First-principles data

GaH2(BH4) in C2/c, hole-type charge carriers by r2SCAN + SOC -> Seebeck coefficient at 900 K (doping 1e+18 per cm³) 749 μV/K, Seebeck coefficient at 900 K (doping 1e+19 per cm³) 550 μV/K, Seebeck coefficient at 900 K (doping 1e+20 per cm³) 353 μV/K, Seebeck coefficient at 900 K (doping 1e+21 per cm³) 163 μV/K
SrMg2N2(0001) [P-3m1]/ZnO(10-10) [P63mc] by r2SCAN+rVV10 -> work of separation 1.67 J/m², shortest distance across 2.01 Å, interface dipole -1.65 eV
C16H18OS in P-1 by r2SCAN+rVV10 shifted to the HSE06 gap -> refractive index at 589 nm (at 45° from a) 1.71, refractive index at 589 nm (at 33° from c) 1.80, refractive index at 589 nm (at 17° from b) 1.87
Ca3NTe in Pm-3m by DFT-r2SCAN -> reflectance (450 nm) 20 %, reflectance (550 nm) 9 %, reflectance (633 nm) 8 %, reflectance (650 nm) 12 %
VIr–Ge(110) interface by DFT-r2SCAN -> interface energy 0.80 J/m²
Pb–GaAs(100) interface by r2SCAN with HSE06 band edges (remark: this method failed a lab check: a barrier's change between two contacts on one III–V crystal; this method failed a lab check: a barrier's change between two nitrides or other such compounds on Si or Ge) -> electron barrier 1.01 eV, hole barrier 0.21 eV; vs lab value: Pb on GaAs: Schottky barrier for electrons = 0.8 eV (single crystal, (100) face, n-type, I-V), Schottky barrier for holes = 0.52 eV (single crystal, (100) face, p-type, I-V)
BPS4 in I222, T = 300 K by r2SCAN+rVV10 -> lattice thermal conductivity 12 W/(m K), isotopically pure lattice thermal conductivity 12 W/(m K), lattice thermal conductivity in 100 nm grains 8.2 W/(m K), lattice thermal diffusivity 8.0 mm²/s, isochoric heat capacity 1.47 MJ/(m³ K), heat capacity weighted anharmonic linewidth percent of frequency 1.7
NaInCl3 in P-31m by r2SCAN+rVV10 -> magnetic moment 0.0 μB per atom